Simulation summary

r²SCAN+DMFT at 600 K predicts that GaTi3N2 (space group P63/mmc) has a magnetic-ion share of the DMFT DOS at the gap edge where that share is smaller (0 if gapless or if a wide band sets the gap) of 0.00 %. r²SCAN+DMFT at 600 K with a fixed double counting predicts that Ta2Fe3Co (space group R-3m) (double counting: fixed, kelvin: 600) has a magnetic-ion share of the DMFT DOS at the gap edge where that share is smaller (0 if gapless or if a wide band sets the gap) of 0.00 %.